First-principles data

At the HSE06 fit to orders level, MnFeGaO$_{4}$ (space group Imma) (transition: Curie) shows a MFA Curie temperature from a fit to magnetic orderings calculated with HSE06 of 425 K, a Curie–Weiss temperature Θ$_{CW}$ from a spin-model fit to HSE06 energies of magnetic orders of -529 K and a HSE06 spin-wave bandwidth from exchange constants fitted to magnetic orderings of 55 meV.
At the HSE06 fit to orders level, CaZn3Fe8O16 (space group C2) (transition: Curie) shows a MFA Curie temperature from a fit to magnetic orderings calculated with HSE06 of 506 K, a Curie–Weiss temperature Θ$_{CW}$ from a spin-model fit to HSE06 energies of magnetic orders of -255 K, a HSE06 spin-wave bandwidth from exchange constants fitted to magnetic orderings of 120 meV and a HSE06 spin wave stiffness coefficient from exchange constants fitted to spin configurations of 58 meV Å².